Simulation summary

formula, space group, functional, result
ScBO3, Pnma, DFT (r2SCAN), volume of the unit cell (20 atoms) 205.4 Å³
CeRu2As2, I4/mmm, PET-OMat-S (machine-learned potential), cell volume 183.3 Å³; number of formula units Z 2
diamond cubic Si, Fd-3m, DFT (PBEsol), cell volume (8 atoms) 161.0 Å³; volume per atom 20.13 Å³
PbBi, R-3m, SevenNet-0 (machine-learned potential), "volume of the unit cell (hexagonal axes, Z = 3) 190.9 Å³; volume per atom 31.82 Å³"
MgCdSSe, "Pmm2, orthorhombic", DFT (r2SCAN), conventional cell volume 102.8 Å³; number of formula units Z 1; volume per atom 25.69 Å³
Zn2SnMg2Te5, "Imm2, orthorhombic", DFT (r2SCAN), cell volume (20 atoms) 673.8 Å³
copper metavanadate, "Pbcn, orthorhombic", DFT (r2SCAN), unit cell volume 355.0 Å³; number of formula units Z 4; volume per atom 9.860 Å³
Al3NiPtRh, "P4mm, tetragonal", PET-OMat-S (machine-learned potential), unit cell volume 80.65 Å³; number of formula units Z 1